Calculated properties

We ran r2SCAN meta-GGA on Ba₂AuAl₆Si₄ (R3̄m, no. 166) and found that its electrons per atom (filled shells, Ba 5p) is 5.9, its band centre from the Fermi level (filled shells, Ba 5p) is -13.71 eV, its electrons per atom (filled shells, Au 5d) is 9.5, its band centre from the Fermi level (filled shells, Au 5d) is -6.32 eV, its electrons per atom (filled shells, Al 3p) is 2.1 and its band centre from the Fermi level (filled shells, Al 3p) is -4.05 eV.

We ran r2SCAN meta-GGA on Y6TeO12 (R-3) and found that its electrons per atom (filled shells, O 2p) is 5.0 and its band centre from the valence band top (filled shells, O 2p) is -1.75 eV.

We ran r2SCAN meta-GGA on ordered Mg₀.₅Zn₄.₅Ag (R3̄m, no. 166) and found that its electrons per atom (filled shells, Ag 4d) is 9.9, its band centre from the Fermi level (filled shells, Ag 4d) is -5.12 eV, its electrons per atom (filled shells, Zn 3d) is 10 and its band centre from the Fermi level (filled shells, Zn 3d) is -8.09 eV.

We ran r2SCAN meta-GGA on Pd₈Ga₂B (C2/m, no. 12) and found that its electrons per atom (filled shells, Pd 4d) is 9.3, its band centre from the Fermi level (filled shells, Pd 4d) is -2.89 eV, its electrons per atom (filled shells, Ga 4s) is 1.2, its band centre from the Fermi level (filled shells, Ga 4s) is -7.01 eV, its electrons per atom (filled shells, Ga 4p) is 2.0 and its band centre from the Fermi level (filled shells, Ga 4p) is -3.80 eV.

When TiPtGa (Cm, no. 8) is calculated with r2SCAN meta-GGA, the electrons per atom (filled shells, Ti 3d) is 2.8, the band centre from the valence band top (filled shells, Ti 3d) is -2.24 eV, the electrons per atom (filled shells, Pt 5d) is 8.8, the band centre from the valence band top (filled shells, Pt 5d) is -4.39 eV, the electrons per atom (filled shells, Ga 4s) is 1.3 and the band centre from the valence band top (filled shells, Ga 4s) is -6.86 eV.

When La2Pt3AuAs4 (P-4m2) is calculated with r2SCAN meta-GGA, the electrons per atom (filled shells, La 5d) is 2.1, the band centre from the Fermi level (filled shells, La 5d) is -3.21 eV, the electrons per atom (filled shells, La 4f) is 0.2, the band centre from the Fermi level (filled shells, La 4f) is -2.01 eV, the electrons per atom (filled shells, Pt 5d) is 8.8 and the band centre from the Fermi level (filled shells, Pt 5d) is -3.94 eV.

When Sc₂TiTe₄ (C2/m, no. 12) is calculated with r²SCAN+rVV10, the electrons per atom (filled shells, Sc 3d) is 1.8, the band centre from the valence band top (filled shells, Sc 3d) is -2.81 eV, the electrons per atom (filled shells, Ti 3d) is 2.8, the band centre from the valence band top (filled shells, Ti 3d) is -1.70 eV, the electrons per atom (filled shells, Te 5s) is 1.8 and the band centre from the valence band top (filled shells, Te 5s) is -11.56 eV.

When Sc4RuBi (C2/c) is calculated with r2SCAN meta-GGA, the electrons per atom (filled shells, Bi 6p) is 4.1 and the band centre from the Fermi level (filled shells, Bi 6p) is -3.14 eV.

When Ta₆Mo (R3̄m, no. 166) is calculated with r2SCAN meta-GGA, the electrons per atom (filled shells, Ta 5d) is 4.0, the band centre from the Fermi level (filled shells, Ta 5d) is -1.80 eV, the electrons per atom (filled shells, Mo 4d) is 5.3 and the band centre from the Fermi level (filled shells, Mo 4d) is -1.89 eV.

We ran r²SCAN+rVV10 on AgCuCdSnSe₄ (I4̄, no. 82) and found that its electrons per atom (filled shells, Sn 5s) is 1.3, its band centre from the Fermi level (filled shells, Sn 5s) is -8.48 eV, its electrons per atom (filled shells, Sn 5p) is 2.0, its electrons per atom (filled shells, Se 4p) is 4.8 and its band centre from the Fermi level (filled shells, Se 4p) is -3.26 eV.

We ran r²SCAN+rVV10 on C₄H₂Cl₂N₄O₃ (P2₁/c, no. 14) and found that its electrons per atom (filled shells, N 2p) is 3.1, its band centre from the valence band top (filled shells, N 2p) is -3.93 eV, its electrons per atom (filled shells, Cl 3p) is 5.0 and its band centre from the valence band top (filled shells, Cl 3p) is -2.72 eV.

We ran r2SCAN meta-GGA on NaBa2AmO6 (Fm-3m) and found that its electrons per atom (filled shells, Ba 5p) is 5.9, its band centre from the valence band top (filled shells, Ba 5p) is -11.57 eV, its electrons per atom (filled shells, Am 6d) is 1.7, its band centre from the valence band top (filled shells, Am 6d) is -3.77 eV, its electrons per atom (filled shells, Am 5f) is 5.9 and its band centre from the valence band top (filled shells, Am 5f) is -1.74 eV.

We ran r²SCAN+U+rVV10 on Na₄MnCl₆F (I4̄m2, no. 119) and found that its electrons per atom (filled shells, Mn 3d) is 5.0, its band centre from the valence band top (filled shells, Mn 3d) is -3.76 eV, its electrons per atom (filled shells, Cl 3p) is 5.6, its band centre from the valence band top (filled shells, Cl 3p) is -1.79 eV, its electrons per atom (filled shells, F 2p) is 5.8 and its band centre from the valence band top (filled shells, F 2p) is -2.47 eV.

When AgHg₂PdF₈ (P2/m, no. 10) is calculated with r2SCAN meta-GGA, the electrons per atom (filled shells, Ag 4d) is 9.9, the band centre from the valence band top (filled shells, Ag 4d) is -1.08 eV, the electrons per atom (filled shells, Hg 5d) is 9.9, the band centre from the valence band top (filled shells, Hg 5d) is -5.36 eV, the electrons per atom (filled shells, Pd 4d) is 7.9 and the band centre from the valence band top (filled shells, Pd 4d) is -3.36 eV.

When TlAgBe₂Cl₆ (C2/c, no. 15) is calculated with r2SCAN meta-GGA, the electrons per atom (filled shells, Tl 6s) is 2.0, the band centre from the valence band top (filled shells, Tl 6s) is -3.16 eV, the electrons per atom (filled shells, Tl 6p) is 0.7, the electrons per atom (filled shells, Ag 4d) is 9.9, the band centre from the valence band top (filled shells, Ag 4d) is -1.48 eV and the electrons per atom (filled shells, Cl 3p) is 5.4.

We ran r²SCAN+rVV10 on AgBiTeSe (P63mc) and found that its electrons per atom (filled shells, Ag 4d) is 9.9, its band centre from the valence band top (filled shells, Ag 4d) is -3.62 eV, its electrons per atom (filled shells, Bi 6s) is 2.0, its band centre from the valence band top (filled shells, Bi 6s) is -10.45 eV, its electrons per atom (filled shells, Bi 6p) is 2.4 and its electrons per atom (filled shells, Te 5s) is 1.8.

When Ca₂PbGeCl₈ (P2/m, no. 10) is calculated with r²SCAN+rVV10, the electrons per atom (filled shells, Pb 6s) is 2.0, the band centre from the valence band top (filled shells, Pb 6s) is -6.12 eV, the electrons per atom (filled shells, Pb 6p) is 1.2, the electrons per atom (filled shells, Ge 4s) is 2.0, the band centre from the valence band top (filled shells, Ge 4s) is -5.47 eV and the electrons per atom (filled shells, Ge 4p) is 1.4.

We ran r2SCAN meta-GGA on BaMgPt₂In (I4̄m2, no. 119) and found that its electrons per atom (filled shells, Ba 5p) is 6.0, its band centre from the Fermi level (filled shells, Ba 5p) is -13.47 eV, its electrons per atom (filled shells, Pt 5d) is 9.3, its band centre from the Fermi level (filled shells, Pt 5d) is -3.09 eV, its electrons per atom (filled shells, In 5s) is 1.5 and its band centre from the Fermi level (filled shells, In 5s) is -5.80 eV.

We ran r2SCAN meta-GGA on Sc₃OsC₃ (Cmcm, no. 63) and found that its electrons per atom (filled shells, Sc 3d) is 1.8, its band centre from the Fermi level (filled shells, Sc 3d) is -2.67 eV, its electrons per atom (filled shells, Os 5d) is 6.5, its band centre from the Fermi level (filled shells, Os 5d) is -4.21 eV, its electrons per atom (filled shells, C 2p) is 3.4 and its band centre from the Fermi level (filled shells, C 2p) is -3.39 eV.

We ran r²SCAN+U on NiAlIrO6 (P-31c) and found that its electrons per atom (filled shells, O 2p) is 4.9 and its band centre from the Fermi level (filled shells, O 2p) is -3.55 eV.

We ran r²SCAN+rVV10 on CsAgTe₂ (C2/m, no. 12) and found that its electrons per atom (filled shells, Te 5p) is 4.6 and its band centre from the valence band top (filled shells, Te 5p) is -2.57 eV.

We ran r2SCAN meta-GGA on Y(OH)₂F (P2₁/m, no. 11) and found that its electrons per atom (filled shells, F 2p) is 5.6 and its band centre from the valence band top (filled shells, F 2p) is -3.02 eV.

When C₁₈H₁₀S₂ (P2₁/c, no. 14) is calculated with r²SCAN+rVV10, the electrons per atom (filled shells, C 2p) is 3.1, the electrons per atom (filled shells, H 1s) is 0.7, the band centre from the valence band top (filled shells, H 1s) is -6.70 eV, the electrons per atom (filled shells, S 3p) is 3.9 and the band centre from the valence band top (filled shells, S 3p) is -4.09 eV.

We ran r²SCAN+rVV10 on Ba₂HfTe₂S₂ (I4/mmm, no. 139) and found that its electrons per atom (filled shells, Ba 5p) is 6.0, its band centre from the valence band top (filled shells, Ba 5p) is -12.83 eV, its electrons per atom (filled shells, Hf 5d) is 2.8, its electrons per atom (filled shells, Te 5s) is 1.8, its band centre from the valence band top (filled shells, Te 5s) is -9.88 eV and its electrons per atom (filled shells, Te 5p) is 5.1.

We ran r2SCAN meta-GGA on Y₂Ni₃GaGe₄ (P4̄m2, no. 115) and found that its electrons per atom (filled shells, Ga 4p) is 2.3, its band centre from the Fermi level (filled shells, Ga 4p) is -4.85 eV, its electrons per atom (filled shells, Ge 4s) is 1.3, its band centre from the Fermi level (filled shells, Ge 4s) is -9.41 eV, its electrons per atom (filled shells, Ge 4p) is 3.0 and its band centre from the Fermi level (filled shells, Ge 4p) is -3.85 eV.

When angelellite (Fe₄O₃(AsO₄)₂) is calculated with r²SCAN+U, the electrons per atom (filled shells, O 2p) is 5.1 and the band centre from the valence band top (filled shells, O 2p) is -3.02 eV.

We ran r2SCAN meta-GGA on CuPSe₂ (Pnma, no. 62) and found that its electrons per atom (filled shells, Cu 3d) is 9.7, its band centre from the Fermi level (filled shells, Cu 3d) is -2.01 eV, its electrons per atom (filled shells, P 3p) is 3.1, its electrons per atom (filled shells, Se 4p) is 4.5 and its band centre from the Fermi level (filled shells, Se 4p) is -3.28 eV.

We ran r²SCAN+U+rVV10 on CsTl₂MnCl₅ (I4/mcm, no. 140) and found that its electrons per atom (filled shells, Cs 5p) is 6.0, its band centre from the valence band top (filled shells, Cs 5p) is -6.58 eV, its electrons per atom (filled shells, Tl 6s) is 1.9, its band centre from the valence band top (filled shells, Tl 6s) is -3.13 eV, its electrons per atom (filled shells, Tl 6p) is 0.8 and its electrons per atom (filled shells, Mn 3d) is 5.2.

We ran r2SCAN meta-GGA on MnAsO₂At (P2₁/m, no. 11) and found that its electrons per atom (filled shells, Mn 3d) is 5.2, its band centre from the valence band top (filled shells, Mn 3d) is -3.14 eV, its electrons per atom (filled shells, As 4s) is 1.5, its band centre from the valence band top (filled shells, As 4s) is -8.89 eV, its electrons per atom (filled shells, As 4p) is 1.7 and its band centre from the valence band top (filled shells, As 4p) is -5.49 eV.

When CuP₄Se₄I (Cmce, no. 64) is calculated with r²SCAN+rVV10, the electrons per atom (filled shells, Cu 3d) is 9.7, the band centre from the valence band top (filled shells, Cu 3d) is -2.32 eV, the electrons per atom (filled shells, P 3p) is 3.2, the electrons per atom (filled shells, Se 4p) is 4.2, the electrons per atom (filled shells, I 5p) is 5.5 and the band centre from the valence band top (filled shells, I 5p) is -2.18 eV.

We ran r2SCAN meta-GGA on W₂CoIr₉ (P4/mmm, no. 123) and found that its electrons per atom (filled shells, W 5d) is 4.8, its band centre from the Fermi level (filled shells, W 5d) is -4.10 eV, its electrons per atom (filled shells, Co 3d) is 7.6, its band centre from the Fermi level (filled shells, Co 3d) is -2.72 eV, its electrons per atom (filled shells, Ir 5d) is 7.9 and its band centre from the Fermi level (filled shells, Ir 5d) is -3.78 eV.

When Ni9Ga2Sn (P4/mmm) is calculated with r2SCAN meta-GGA, the electrons per atom (filled shells, Sn 5s) is 1.5, the band centre from the Fermi level (filled shells, Sn 5s) is -8.58 eV, the electrons per atom (filled shells, Sn 5p) is 2.9 and the band centre from the Fermi level (filled shells, Sn 5p) is -4.65 eV.